Simulation summary

monoclinic NaNO [P2_1/c] was studied in the Bethe-Salpeter equation (on r2SCAN's bands, from G0W0's gap), where its theoretical first bright exciton energy (based on the G0W0 gap) equals 4.11 eV.